Computed values

| formula | space group | case | method | remark | WF [eV] | expt. |
|---|---|---|---|---|---|---|
| orthorhombic Mn3Fe | No. 47 | (102) surface plane | r2SCAN+rVV10 | - | 4.41 | - |
| Hf3Zr3In2 | Pmmm | (001) surface, ending in 2 Hf over ZrIn | r²SCAN | - | 4.00 | - |
| cubic Co7Ga | No. 225 | (100) surface plane, Co3Ga-terminated, with 4 Co beneath | r²SCAN | - | 4.33 | - |
| ZrTi2Sn2S10 | - | As-for-S substitution (As_S) (next to 3 Ti) in a sheet, substitution level 1/30 | N12 | doubtful | 5.91 | - |
| tetragonal BaCo2N2 | No. 140 | (101) surface plane, thickness t = 5.0 Å | HSE | - | 3.16 | - |
| cubic CuRh2Se4 | No. 227 | (111) surface plane | r2SCAN+rVV10 | - | 4.96 | - |
| Heusler MgNi2In | Fm-3m | (111) surface, ending in Ni over In | r²SCAN | - | 4.50 | - |
| tetragonal MnRu2Al3 | No. 123 | (103) surface plane | r²SCAN | - | 4.68 | - |
| Y2Ir5B4 | Fmmm | (001) surface, ending in YB2 over 2 Ir | r²SCAN | - | 3.06 | - |
| cubic Zr3Zn3C | No. 227 | (110) surface plane, terminated by a half layer of ZnC, with 2 Zr beneath | r²SCAN | - | 3.43 | - |
| hexagonal Zr4TlC3 | No. 194 | (10-10) surface plane | r²SCAN | - | 3.53 | - |
| monoclinic Sc6Te2Se | No. 12 | (010) surface plane, Sc6Te2Se-terminated, with Sc6Te2Se beneath | r²SCAN | - | 3.14 | - |
| rhombohedral SrPdCuAl | No. 160 | (10-14) surface plane, Cu-terminated, with SrAl beneath | r²SCAN | - | 3.33 | - |
| tetragonal RuPtNi2 | No. 119 | (100) surface plane, thickness t = 3.6 Å | r²SCAN | - | 5.06 | - |
| monoclinic FePdNi4 | No. 12 | (110) surface plane, thickness t = 6.4 Å | r²SCAN | - | 4.52 | - |
| cubic Ba2ZnIn | No. 225 | (110) surface plane, thickness t = 5.8 Å | AM05 | - | 1.10 | - |
| hexagonal Ca2Pd6Sb3 | No. 189 | (10-10) surface plane, thickness t = 6.6 Å | GGA-PBEsol | - | 3.84 | - |
| orthorhombic Ga | No. 63 | (010) surface plane, thickness t = 8.0 Å | TM | - | 4.40 | Ga (Cmce): work function = 4.35 eV (polycrystal, 273 K, photoemission) |
| tetragonal Pt2CuIn | No. 123 | (001) surface plane, terminated by 2 Pt, with CuIn beneath | r²SCAN | - | 5.49 | - |
| Ta2NiAs | P21/m | (100) surface, no spin | r2SCAN+rVV10 | - | 4.45 | - |
| tetragonal YbNi2B2C | No. 139 | (112) surface plane, B-terminated, with YbNi2C beneath | r²SCAN | - | 4.18 | - |
| cubic YScIrZn | No. 216 | (110) surface plane, thickness t = 9.5 Å | HSE | - | 3.33 | - |
| tetragonal CaCo2BP | No. 107 | (100) surface plane, thickness t = 5.4 Å | HSE | - | 4.11 | - |
| tetragonal VRhZn | No. 129 | (101) surface plane, terminated by a half layer of Rh, with VZn beneath | r²SCAN | - | 4.29 | - |